CaHOBr (space group P6<sub>3</sub>mc) | PBEsol+D3(BJ) | calculated band gap: 4.33 eV
CsAt<sub>2</sub> (space group I4/mmm) | DFT-HSE06 | calculated band gap: 1.78 eV
Ge2H12B2N2 (space group P21/c) | rVV10 | calculated band gap: 3.75 eV
Ca2LaMoO6 (space group P-1) | DFT-HSE06 | calculated band gap: 1.72 eV
Ni-Ga-Sn compound Ni<sub>2</sub>Ga<sub>2</sub>Sn (space group P-3m1), -3% biaxial strain parallel to (0001) | DFT-HSE06 | calculated band gap: 0.00 eV
Ag6RuF12 (space group R-3) | DFT-HSE06 | calculated band gap: 0.18 eV
YInN2 (space group I-42d) | mTASK | calculated band gap: 2.66 eV
Pt3Al4 (space group R-3m) | DFT (LDA) | calculated band gap: 0.00 eV
Hg<sub>5</sub>S<sub>3</sub>Se<sub>2</sub> (space group Cm) | rSCAN | calculated band gap: 0.00 eV
LaW<sub>2</sub>SiGeC (space group P4mm), lattice parameters set to LaCr<sub>2</sub>SiGeC values | HISS | calculated band gap: 0.00 eV
AcCoNbO<sub>6</sub> (actinium cobalt niobium oxide) (space group C2) | DFT-HSE06 | calculated band gap: 3.07 eV
C<sub>12</sub>H<sub>10</sub>ClIN<sub>2</sub> (space group P-1) | DFT-HSE06 | calculated band gap: 2.52 eV